Simulation summary

KAs4N3O6 (P6/mmm) / r²SCAN+rVV10 / strong-absorption edge at α = 10 × 10⁴ cm⁻¹ 4.223 eV / reflectance (589 nm) 11.53 % / n(589 nm) 2.028 / extinction coefficient at 589 nm 0.000 / n(193 nm) 2.143 / extinction coefficient at 193 nm 0.802
ordered CaZr₀.₅Ti₀.₅O₃ (P4/mmm) / evGW0@PBEsol / strong-absorption edge at α = 10 × 10⁴ cm⁻¹ 5.542 eV / reflectance (589 nm) 11.51 % / n(589 nm) 2.027 / extinction coefficient at 589 nm 0.000 / n(193 nm) 2.928 / extinction coefficient at 193 nm 0.895
BiS₃Sb₂ScTe₃ (Pm) / r²SCAN+D3(BJ) (remark: doubtful) / strong-absorption edge at α = 10 × 10⁴ cm⁻¹ 1.524 eV
Rb2KCu3As2 (R-3m) / HSE12 / strong-absorption edge at α = 10 × 10⁴ cm⁻¹ 2.678 eV / reflectance (589 nm) 23.32 % / n(589 nm) 2.868 / extinction coefficient at 589 nm 0.000 / n(193 nm) 1.710 / extinction coefficient at 193 nm 1.554
Ba₄LiO₁₂Ta₃ (Im-3m) / r²SCAN / strong-absorption edge at α = 10 × 10⁴ cm⁻¹ 3.802 eV / reflectance (589 nm) 14.82 % / n(589 nm) 2.252 / extinction coefficient at 589 nm 0.000 / n(193 nm) 1.691 / extinction coefficient at 193 nm 1.204
Ba₃Se₄Zn (R-3c), uniaxially strained by -0.8% along [0001] / evGW@r²SCAN / strong-absorption edge at α = 10 × 10⁴ cm⁻¹ 3.931 eV / reflectance (589 nm) 15.27 % / n(589 nm) 2.283 / extinction coefficient at 589 nm 0.000 / n(193 nm) 2.784 / extinction coefficient at 193 nm 1.415
O₁₂Tl₆W (R-3), sheared by +6.75% between the [11-20] and [0001] axes / mTASK / strong-absorption edge at α = 10 × 10⁴ cm⁻¹ 2.711 eV / reflectance (589 nm) 20.81 % / n(589 nm) 2.661 / extinction coefficient at 589 nm 0.197 / n(193 nm) 1.546 / extinction coefficient at 193 nm 1.271